Calculations on Ba5Ge4 [C2/m] with r²SCAN yield a ħω_p of 0.90 eV, a root-mean-square Fermi velocity of 2.41 ×10⁵ m/s, a resistivity–mean free path product (ρλ) of 166 ×10⁻¹⁶ Ω m², a minimum plasma energy ħω_p of 0.68 eV, a largest principal value of ω$_{p}$ of 1.02 eV and a product of resistivity and electron mean free path along the most favourable axis of 132 ×10⁻¹⁶ Ω m².
With r²SCAN, we obtain for Mn$_{2}$CoPt$_{8}$ [#12] a ħω_p of 2.98 eV, a root-mean-square Fermi velocity of 2.63 ×10⁵ m/s, a resistivity–mean free path product (ρλ) of 17.5 ×10⁻¹⁶ Ω m², a minimum plasma energy ħω_p of 2.81 eV, a largest principal value of ω$_{p}$ of 3.15 eV and a product of resistivity and electron mean free path along the most favourable axis of 16.0 ×10⁻¹⁶ Ω m².
With r²SCAN, we obtain for Co$_{3}$InGe$_{2}$ [#191] a ħω_p of 2.98 eV, a root-mean-square Fermi velocity of 4.00 ×10⁵ m/s, a resistivity–mean free path product (ρλ) of 23.6 ×10⁻¹⁶ Ω m², a minimum plasma energy ħω_p of 2.49 eV, a largest principal value of ω$_{p}$ of 3.79 eV and a product of resistivity and electron mean free path along the most favourable axis of 15.7 ×10⁻¹⁶ Ω m².
With r²SCAN, we obtain for Ti$_{5}$GaAl$_{4}$ [#123] a ħω_p of 4.80 eV, a root-mean-square Fermi velocity of 4.30 ×10⁵ m/s, a resistivity–mean free path product (ρλ) of 9.73 ×10⁻¹⁶ Ω m², a minimum plasma energy ħω_p of 4.16 eV, a largest principal value of ω$_{p}$ of 5.09 eV and a product of resistivity and electron mean free path along the most favourable axis of 8.43 ×10⁻¹⁶ Ω m².